Crystal  Symmetry  Theory  Result
K₂Ru(OH)₆  P1̄  r2SCAN  electron density of states mass 8.5 m_e; effective density of conduction states at 300 K 6.2e+20 per cm³; distance to the next conduction band of its spin 0.17 eV; hole mass 10 m_e; hole density of states mass 12 m_e; effective density of valence states at 300 K 1e+21 per cm³
Cs-Mg-Pb-Sn compound Cs₄Mg₂PbSn  Amm2  r2SCAN  electron density of states mass 0.29 m_e; effective density of conduction states at 300 K 3.9e+18 per cm³; distance to the next conduction band 0.01 eV; hole mass 2.3 m_e; hole density of states mass 3.1 m_e; effective density of valence states at 300 K 1.4e+20 per cm³
Cs2HgS2  Pbam  r2SCAN+rVV10  electron density of states mass 0.82 m_e; effective density of conduction states at 300 K 1.9e+19 per cm³; distance to the next conduction band 0.00 eV; hole mass 4.2 m_e; hole density of states mass 7.1 m_e; effective density of valence states at 300 K 4.8e+20 per cm³
Mg2CrWO6  P21/c  r2SCAN+U  electron density of states mass 0.70 m_e; effective density of conduction states at 300 K 1.5e+19 per cm³; distance to the next conduction band of its spin 0.45 eV; distance to the conduction bottom of the other spin 0.59 eV; hole mass 2.3 m_e; hole density of states mass 1.5 m_e
sodium cadmium phosphide (NaCdP)  Pnma  r2SCAN  electron density of states mass 0.077 m_e; effective density of conduction states at 300 K 5.4e+17 per cm³; distance to the next conduction band 0.42 eV; hole mass 0.61 m_e; hole density of states mass 1.0 m_e; effective density of valence states at 300 K 2.6e+19 per cm³
SbCl₃F₂  I4̄  r2SCAN+rVV10  electron density of states mass 0.75 m_e; effective density of conduction states at 300 K 1.6e+19 per cm³; distance to the next conduction band 0.93 eV; hole mass 48 m_e; hole density of states mass 12 m_e; effective density of valence states at 300 K 1e+21 per cm³
Sr₃Ge₂As₄  P2₁/c  r2SCAN+rVV10  electron density of states mass 1.9 m_e; effective density of conduction states at 300 K 6.4e+19 per cm³; distance to the next conduction band 0.00 eV; hole mass 0.73 m_e; hole density of states mass 0.89 m_e; effective density of valence states at 300 K 2.1e+19 per cm³
potassium europium oxide (KEuO₂)  P6₃/mmc  r2SCAN  electron density of states mass 8.4 m_e; effective density of conduction states at 300 K 6.1e+20 per cm³; distance to the next conduction band of its spin 0.00 eV; distance to the conduction bottom of the other spin 3.18 eV; hole mass 2.3 m_e; hole density of states mass 4.1 m_e